Task: estimate the r2SCAN result for ZrAl3-type Pd₃Tl.
Answer: unit cell volume (16 atoms) 264.3 Å³

Q: What does r2SCAN give for Ge5Sn [I-4m2]?
A: The unit cell volume is 297.8 Å³, the number of atoms in the cell is 12 and the volume per atom is 24.82 Å³.

Task: estimate the HISS result for RbCl2 [I4/mmm].
Answer: unit cell volume 465.1 Å³ and number of atoms in the cell 12

Task: estimate the MACE-MPA-0 (machine-learned potential) result for Ge₂BiSb₃Te₈ [C222, orthorhombic].
Answer: unit cell volume (Z = 2) 914.2 Å³

Task: estimate the BEEF-vdW result for Li₂BeF₄ [R3̄, rhombohedral].
Answer: unit cell volume (hexagonal axes, Z = 18) 1446 Å³

Q: What does r2SCAN give for HfAl₃Si [Cmcm, orthorhombic]?
A: The unit cell volume (Z = 4) is 332.4 Å³.

Q: What does PET-OMat-S (machine-learned potential) give for Sc2YAlN4 [C2/m]?
A: The unit cell volume (16 atoms) is 187.3 Å³.

Q: What does SevenNet-l3i5+D3(BJ) (machine-learned potential) give for H2InCl5 [P1]?
A: The unit cell volume is 197.7 Å³ and the number of formula units Z is 1.

Q: What does r2SCAN give for Ir₃Ni₂Cu [P3m1, trigonal]?
A: The unit cell volume is 77.23 Å³, the number of formula units Z is 1 and the volume per atom is 12.87 Å³.

Task: estimate the PBEsol result for LaYP₂ [P4/mmm, tetragonal].
Answer: unit cell volume (Z = 1) 97.62 Å³

Task: estimate the r2SCAN result for LaAmS₃ [Pnma, orthorhombic].
Answer: unit cell volume (Z = 4) 481.2 Å³ and volume per atom 24.06 Å³

Q: What does PBEsol give for Na₂HgTe₂ [I4/mmm, tetragonal]?
A: The unit cell volume (Z = 2) is 359.1 Å³.

Task: estimate the r2SCAN result for CaCr₂O₄ spinel.
Answer: unit cell volume (Z = 8) 653.5 Å³ and volume per atom 11.67 Å³

Task: estimate the r2SCAN result for MnCuSi₂ [P2₁, monoclinic].
Answer: unit cell volume 92.27 Å³, number of atoms in the cell 8 and volume per atom 11.53 Å³

Q: What does SevenNet-l3i5 (machine-learned potential) give for Sn5Si7 [P3m1]?
A: The unit cell volume (Z = 1) is 316.6 Å³.

Q: What does r2SCAN give for MgTe₂O₅ [Pbcn, orthorhombic]?
A: The unit cell volume (32 atoms) is 466.9 Å³.

Q: What does r2SCAN give for MgBe₂Te₃ [Cc, monoclinic]?
A: The unit cell volume is 624.5 Å³ and the number of atoms in the cell is 24.

Q: What does r2SCAN give for MnGaAl [P4/mmm, tetragonal]?
A: The unit cell volume is 90.84 Å³ and the number of formula units Z is 2.

Task: estimate the r2SCAN result for Zr₃Ir₂PdZn₂Al [Amm2, orthorhombic].
Answer: unit cell volume (Z = 2) 308.7 Å³

Q: What does PBE give for Ba3MgBi2 [I4/mmm]?
A: The unit cell volume (Z = 4) is 977.0 Å³.

Q: What does PBE+D3(BJ) give for NbSnSeS₃ [Pm, monoclinic]?
A: The unit cell volume is 131.6 Å³ and the number of atoms in the cell is 6.

Q: What does SevenNet-l3i5 (machine-learned potential) give for NbNi₇ [P6̄m2, hexagonal]?
A: The unit cell volume (Z = 1) is 92.12 Å³.

Q: What does PBEsol give for CuPdAg₄ [C2/m, monoclinic]?
A: The unit cell volume (Z = 2) is 185.2 Å³.

Task: estimate the PBEsol result for ZrTa2VSi2 [Cm].
Answer: unit cell volume 189.7 Å³, number of formula units Z 2 and volume per atom 15.81 Å³

Task: estimate the r²SCAN+rVV10 result for L12 NbRh₃.
Answer: unit cell volume (4 atoms) 57.28 Å³

Q: What does MACE-MPA-0 (machine-learned potential) give for Co₃Al₄ [C2/m, monoclinic]?
A: The unit cell volume (14 atoms) is 201.0 Å³.

Task: estimate the r²SCAN+SOC result for Mo₃Al [Immm, orthorhombic].
Answer: unit cell volume (Z = 2) 122.9 Å³

Q: What does rev-vdW-DF2 give for SnAsS [P-1]?
A: The unit cell volume (6 atoms) is 162.1 Å³.

Task: estimate the SevenNet-0+D3(BJ) (machine-learned potential) result for Ba₄N₂FBr [C2/m, monoclinic].
Answer: unit cell volume (Z = 2) 417.3 Å³

Task: estimate the revPBE result for HfCo₃B₂ [P6/mmm, hexagonal].
Answer: unit cell volume (6 atoms) 62.64 Å³

Q: What does r2SCAN give for NaY(CO₃)₂ [P3̄1c, trigonal]?
A: The unit cell volume (Z = 2) is 240.8 Å³.

Q: What does PBEsol give for CoPd2PtSe6 [R-3]?
A: The unit cell volume (hexagonal axes, Z = 3) is 558.4 Å³.